DFT results

At the GGA-PBEsol level, AuAsTe₄ in C2/m (uniaxial strain ∥ [100]: -0.75%) shows a density of states within about 0.2 eV of the Fermi energy of 0.473 states/eV per atom, a strain energy of 0.168 meV/atom and a uniaxial stress (+ tensile, − compressive) of -0.288 GPa.